{"compound": "tricarbon disulfide (010)", "space_group": "#64", "method": "r2SCAN+rVV10", "surface energy [J/m2]": 0.13}
{"compound": "Ca6ZrSe8 (110)", "space_group": "#225", "system": "a half-occupied layer of Se termination above a half-occupied layer of Ca, a half-occupied layer of Se and Ca2ZrSe4", "method": "r2SCAN+rVV10", "surface energy [J/m2]": 0.81}
{"compound": "Sc4InBiN2", "space_group": "P-6m2", "system": "(11-20) surface, 8.2 Å film", "method": "DFT (LDA)", "remark": "doubtful: it includes the strain energy of another functional's geometry", "surface energy [J/m2]": 1.51}
{"compound": "Sc2SnTe4 (100)", "space_group": "#12", "method": "r2SCAN+rVV10", "remark": "may be polar", "surface energy [J/m2]": 0.65}
{"compound": "InGaP2 (010)", "space_group": "#8", "system": "d_slab = 10.0 Å", "method": "PET-OMat-S+D3(BJ) (machine-learned potential)", "surface energy [J/m2]": 0.88}
{"compound": "CoGaAl (010)", "space_group": "#62", "system": "spin-unpolarized", "method": "DFT (r2SCAN)", "surface energy [J/m2]": 1.70}
{"compound": "PtGa (10-11)", "space_group": "#191", "method": "DFT (r2SCAN)", "surface energy [J/m2]": 1.27}
{"compound": "paraelectric LiNbO3", "space_group": "R-3c", "system": "(01-18) surface", "method": "DFT (r2SCAN)", "surface energy [J/m2]": 0.92}
{"compound": "KCo2Te2 (010)", "space_group": "#65", "method": "DFT (r2SCAN)", "remark": "may be polar", "surface energy [J/m2]": 0.59}
{"compound": "yttrium oxysulphate (20-1)", "space_group": "#15", "system": "2 O termination above O", "method": "DFT (r2SCAN)", "surface energy [J/m2]": 0.80}
{"compound": "Ti3Pt", "space_group": "Pm-3n", "system": "(110) surface", "method": "DFT (r2SCAN)", "surface energy [J/m2]": 2.33}
{"compound": "Ca2Ni7 (10-11)", "space_group": "#166", "method": "DFT (r2SCAN)", "surface energy [J/m2]": 1.55}
{"compound": "CoPdSn4 (101)", "space_group": "#123", "method": "DFT (r2SCAN)", "surface energy [J/m2]": 0.65}
{"compound": "NbWMo", "space_group": "Fmm2", "system": "(111) surface", "method": "DFT (r2SCAN)", "surface energy [J/m2]": 3.22}
{"compound": "CdZnGe2P4 (102)", "space_group": "#82", "method": "r2SCAN+rVV10", "surface energy [J/m2]": 0.96}
{"compound": "CuPt2S4 (010)", "space_group": "#10", "method": "DFT (r2SCAN)", "remark": "may be polar", "surface energy [J/m2]": 0.83}
{"compound": "Zr3Zn11", "space_group": "Immm", "system": "(031) surface", "method": "DFT (r2SCAN)", "surface energy [J/m2]": 1.56}
{"compound": "Pd4Cu5 (110)", "space_group": "#139", "system": "d_slab = 5.7 Å", "method": "DFT-PBEsol", "surface energy [J/m2]": 1.83}
{"compound": "Ga2GeSe (110)", "space_group": "#122", "method": "r2SCAN+rVV10", "surface energy [J/m2]": 0.76}
{"compound": "GeNb4Te8", "space_group": "Imm2", "system": "(001) surface", "method": "DFT (r2SCAN)", "surface energy [J/m2]": 0.30}
{"compound": "In4GaTe3Se2", "space_group": "R-3m", "system": "(11-20) surface, 6.3 Å film", "method": "PET-OMat-S (machine-learned potential)", "remark": "doubtful: the cell's symmetry or starting geometry may have kept it from a lower structure", "surface energy [J/m2]": 0.21}
{"compound": "RhNi4Al5 (101)", "space_group": "#123", "system": "d_slab = 8.5 Å", "method": "hybrid DFT (HSE06)", "remark": "doubtful: it includes the strain energy of another functional's geometry", "surface energy [J/m2]": 2.39}
{"compound": "CaPtAl6 (101)", "space_group": "#123", "method": "DFT (r2SCAN)", "surface energy [J/m2]": 1.15}
{"compound": "Dy2RhGa3 (31-2)", "space_group": "#8", "method": "DFT (r2SCAN)", "surface energy [J/m2]": 1.24}